Computed values

Q: What does r²SCAN give for Co₂CrNaS₄ (space group P3m1)?
A: The maximum local magnetic moment is 2.75 μ_B, the net magnetization is 0.00 T and the min(E_non-FM) − EFM is -110 meV per magnetic atom.

Q: What does r²SCAN give for IMn₂N (space group R-3m)?
A: The maximum local magnetic moment is 3.94 μ_B, the net magnetization is 0.00 T and the min(E_non-FM) − EFM is -371 meV per magnetic atom.

Q: What does r²SCAN give for CsI₃Ni (space group P6₃/mmc)?
A: The maximum local magnetic moment is 1.44 μ_B.

Q: What does r²SCAN give for Ba2MgPuO6 (space group Fm-3m) (remark: the magnetic order is undecided)?
A: The maximum local magnetic moment is 2.03 μ_B and the net magnetization is 0.00 T.

Task: estimate the r²SCAN result for Eu₂FeH₂N₂ (space group I4/mmm).
Answer: maximum local magnetic moment 6.41 μ_B, net magnetization 2.27 T, magnitude of the spin polarisation P at the Fermi energy 89 % and min(E_non-FM) − EFM 14 meV per magnetic atom

Q: What does r2SCAN+U give for F₉K₂Ni₂ (space group P3m1)?
A: The maximum local magnetic moment is 2.08 μ_B and the net magnetization is 0.19 T.

Task: estimate the r²SCAN result for Ga₄V (space group Im-3m).
Answer: maximum local magnetic moment 0.61 μ_B, net magnetization 0.10 T, magnitude of the spin polarisation P at the Fermi energy 31 % and min(E_non-FM) − EFM 2 meV per magnetic atom

Task: estimate the GGA-PBEsol result for NbPdSn (space group F-43m) (remark: the magnetic order is undecided).
Answer: maximum local magnetic moment 0.30 μ_B, net magnetization 0.09 T, magnitude of the spin polarisation P at the Fermi energy 56 % and min(E_non-FM) − EFM 2 meV per magnetic atom

Task: estimate the r²SCAN result for Ti₂Zr (space group P6/mmm).
Answer: maximum local magnetic moment 0.77 μ_B, net magnetization 0.00 T, magnitude of the spin polarisation P at the Fermi energy 0.0 % and min(E_non-FM) − EFM -16 meV per magnetic atom

Q: What does r2SCAN+U give for Cd₃F₁₂Ni₂ (space group R3) (remark: the magnetic order is undecided)?
A: The maximum local magnetic moment is 1.75 μ_B, the net magnetization is 0.10 T and the min(E_non-FM) − EFM is 0.0 meV per magnetic atom.

Q: What does r2SCAN+U give for CrO₆RuSr₂ (space group R-3)?
A: The maximum local magnetic moment is 2.25 μ_B, the net magnetization is 0.00 T and the min(E_non-FM) − EFM is -235 meV per magnetic atom.